Calculated properties

The 193Ir Mössbauer spectrum of Nb2RhIrSn2 in Pm was studied in r2SCAN, where its mean isomer shift against Ir metal equals 1.12 mm/s.
The Mössbauer signal from 193Ir nuclei in Ir3RhSi4 in Pm, No. 6 was studied in r2SCAN, where its mean isomer shift against Ir metal equals -0.48 mm/s.